First-principles data

Within DFT (PBEsol), alpha-Sn$_2$Co$_3$ is found to have a crystal density of 9.60 g/cm³, an energy above the convex hull of competing phases of 63 meV/atom and a Fermi-level density of states of 1.04 per eV per atom.